* hexagonal PaUMo2B6 (P-6m2): DFT-PBE cell volume per atom 11.9 Å3/atom